Simulation summary

When Ga4SnSb2Se [I-42m] is calculated with r²SCAN+rVV10, the vibrational contribution to the entropy at 50 K is 47.2 J/(mol K), the vibrational contribution to the entropy at 100 K is 120.0 J/(mol K), the vibrational contribution to the entropy at 200 K is 231.2 J/(mol K), the vibrational contribution to the entropy at 298 K is 305.6 J/(mol K), the vibrational contribution to the entropy at 600 K is 441.6 J/(mol K) and the vibrational contribution to the entropy at 1000 K is 542.4 J/(mol K).

We ran PBEsol+DMFT on NiTi$_{3}$ [#223] and found that its Sommerfeld coefficient is 21.204 mJ/(mol K²).

When Cu9Au2Zn [P4/mmm] is calculated with r²SCAN, the energy above hull (E$_{hull}$) is 9 meV atom⁻¹, the cohesive energy per atom is 3.66 eV atom⁻¹, the N(E$_{F}$) is 0.28 per eV per atom, the Sommerfeld parameter γ from the bare DOS at E$_{F}$ is 8.0 mJ/(mol K²), the ρ is 11.26 g/cm3 and the spin-orbit-corrected formation energy per atom is -0.054 eV atom⁻¹.

When NbSrGe$_{3}$ [#194] is calculated with r²SCAN, the energy above hull (E$_{hull}$) is 43 meV atom⁻¹, the cohesive energy per atom is 4.46 eV atom⁻¹, the N(E$_{F}$) is 0.26 per eV per atom, the Sommerfeld parameter γ from the bare DOS at E$_{F}$ is 3.10 mJ/(mol K²) and the ρ is 6.23 g/cm3.